Calculated properties

Formula, Symmetry, Method, Result
KCuThSe3, "Cmcm, no. 63", PBE, conventional cell volume (Z = 4) 686.4 Å³
Mo9Si7, "I-42m, no. 121", r²SCAN, volume of the unit cell (32 atoms) 448.6 Å³
TlYTe2, "R-3m, no. 166", r²SCAN, "cell volume (hexagonal axes, Z = 3) 419.5 Å³; volume per atom 34.96 Å³"
NbOBr2, "P-1, no. 2", rev-vdW-DF2, cell volume 183.3 Å³; number of atoms in the cell 8; volume per atom 22.91 Å³
Li4ZrO4, Cmcm, r²SCAN, cell volume (36 atoms) 380.5 Å³; volume per atom 10.57 Å³
CdSc4P4S, "R3m, no. 160", WC, volume of the unit cell (hexagonal axes) 756.8 Å³; number of formula units Z 3
Pd3Te4, "R-3m, no. 166", optB86b-vdW, cell volume V (hexagonal axes) 491.8 Å³; number of formula units Z 3
LaSc2NS2, "P-3m1, no. 164", HISS, unit cell volume (6 atoms) 103.7 Å³; volume per atom 17.28 Å³
Ca2ZrO4, Pbam, r²SCAN, unit cell volume 185.2 Å³; number of atoms in the cell 14; volume per atom 13.23 Å³
SnGe4Se6, "C2/m, no. 12", r²SCAN, unit cell volume 542.2 Å³; number of atoms in the cell 22; volume per atom 24.65 Å³
Sn7SSe5Te, R3m, PBEsol, "conventional cell volume (hexagonal axes, 42 atoms) 1114 Å³; volume per atom 26.52 Å³"
wurtzite CuI, -, PBE, conventional cell volume 112.4 Å³; number of atoms in the cell 4